Within DFT-PBEsol, Ba1 Bi1 Cd1 Na1 (F-43m, no. 216) (remark: doubtful: two programs disagree under PBEsol) is found to have a volume of the conventional unit cell of 520.8 Å³ and a number of atoms in the cell of 16.